We ran PBEsol+DMFT on cubic V6SnSb [Pm-3] and found that its highest long-lived on-site d-electron moment in the paramagnetic (PM) phase is 0.275 Bohr magnetons, its maximum instantaneous local moment of a d shell is 1.931 Bohr magnetons and its quasiparticle mass enhancement factor m*/mb is 1.358.